First-principles data

ordered HfZn0.5Cd0.5 (#123)
functional: PBEsol
volume of the unit cell (4 atoms): 74.97 Å³

VCrB7C (#6)
functional: MACE-MPA-0 (machine-learned potential)
volume of the unit cell: 75.13 Å³
number of formula units Z: 1

CuGaSTe (#24)
functional: HSE06
volume of the unit cell: 368.6 Å³
number of atoms in the cell: 16
volume per atom: 23.04 Å³

NbRh3Zn2 (P4/mmm)
functional: r²SCAN
volume of the unit cell (Z = 1): 85.98 Å³